Calculated properties

trigonal Mg<sub>3</sub>Cd<sub>3</sub>Te<sub>5</sub>S (space group #157) was studied in PET-MAD-S 1.6+D3(BJ) (machine-learned potential), where its unit-cell volume equals 381.4 Å³ and its number of formula units Z equals 1.

orthorhombic MoIr<sub>2</sub>Co (space group #63) was studied in SG4, where its unit-cell volume (16 atoms) equals 212.2 Å³ and its volume per atom equals 13.26 Å³.